First-principles data

At the SevenNet-l3i5 (machine-learned potential) level, Cr2MnSb3 (P-3m1, trigonal) shows a volume of the unit cell of 243.3 Å³, a number of atoms in the cell of 12 and a volume per atom of 20.28 Å³.
At the PBE level, Sn3Ge4Si5 (P3m1) shows a conventional cell volume of 304.3 Å³ and a number of formula units Z of 1.
At the r2SCAN+rVV10 level, Si3As2Se3 (P21, monoclinic) shows a unit cell volume (16 atoms) of 379.4 Å³.
According to MACE-MPA-0 (machine-learned potential), SnTiO4 (Pmmm, orthorhombic) has a volume of the conventional unit cell (Z = 2) of 139.8 Å³ and a volume per atom of 11.65 Å³.
At the r2SCAN+rVV10 level, InFeCl6 (P-1, triclinic) shows a unit cell volume (8 atoms) of 179.6 Å³ and a volume per atom of 22.45 Å³.
At the PBE level, Cr3Si-type Nb3Rh shows a unit cell volume of 137.4 Å³ and a number of atoms in the cell of 8.
According to r2SCAN, KBa2O6Cl (R-3m, rhombohedral) has a cell volume (hexagonal axes) of 423.7 Å³ and a number of atoms in the cell of 30.
According to PBEsol, La3Ni2N6 (I4/mmm, tetragonal) has a cell volume of 284.7 Å³, a number of formula units Z of 2 and a volume per atom of 12.94 Å³.
At the r2SCAN level, Ca4MgZn (P4/mmm, tetragonal) shows a conventional cell volume of 196.3 Å³, a number of formula units Z of 1 and a volume per atom of 32.71 Å³.
According to SevenNet-0 (machine-learned potential), Sr4CaCdO6 (C2/m, monoclinic) has a cell volume V (24 atoms) of 391.4 Å³.
According to PBE+U, KLiMnO3 (Cmcm, orthorhombic) has a unit cell volume (Z = 4) of 298.8 Å³ and a volume per atom of 12.45 Å³.
According to AM05, Sc3CuIn3Si2 (P-62m, hexagonal) has a unit-cell volume of 168.2 Å³ and a number of atoms in the cell of 9.
At the EAM (force field) level, CoCuAl (Pmmm, orthorhombic) shows a cell volume V (Z = 3) of 140.6 Å³.
At the PBEsol level, PbRuO3Se (Amm2, orthorhombic) shows a unit cell volume (Z = 2) of 187.2 Å³.
At the r2SCAN+rVV10 level, MgZn3O4 (Cm) shows a unit cell volume (16 atoms) of 187.8 Å³ and a volume per atom of 11.74 Å³.
At the r2SCAN level, In4HgTe3 (Fmmm, orthorhombic) shows a cell volume V of 966.3 Å³ and a number of atoms in the cell of 32.
According to r2SCAN, V2BC (Cmcm) has a volume of the unit cell (16 atoms) of 145.6 Å³ and a volume per atom of 9.100 Å³.
At the r2SCAN level, CoP3 (Im-3) shows a unit cell volume of 454.7 Å³, a number of atoms in the cell of 32 and a volume per atom of 14.21 Å³.
At the r2SCAN level, TlIn2Bi (P4/mmm, tetragonal) shows a volume of the unit cell of 117.2 Å³, a number of atoms in the cell of 4 and a volume per atom of 29.30 Å³.
According to Hartree-Fock, orthorhombic perovskite MgTiO3 has a volume of the unit cell (20 atoms) of 195.6 Å³.
According to r2SCAN+rVV10, CsLuTe2 (R-3m, rhombohedral) has a conventional cell volume (hexagonal axes, 12 atoms) of 449.3 Å³ and a volume per atom of 37.44 Å³.
At the HSE06 level, MoPd3 (P63/mmc, hexagonal) shows a volume of the conventional unit cell of 117.6 Å³ and a number of atoms in the cell of 8.
According to PBE, Na3AsS4 (P-421c, tetragonal) has a cell volume V of 363.2 Å³ and a number of formula units Z of 2.
At the r2SCAN level, CsNi20N4 (P4/mmm) shows a unit-cell volume of 326.5 Å³ and a number of formula units Z of 1.